DFT results

LaYH4 in P4/nmm by DFT-r2SCAN => relative mass loss Δm/m_0 for the first H2 release step 0.87 %